ZnC₂N₂S₂ (C2/m) was studied in rVV10, where its mean distance from the Zn site to its 2 nearest neighbours equals 1.967 Å.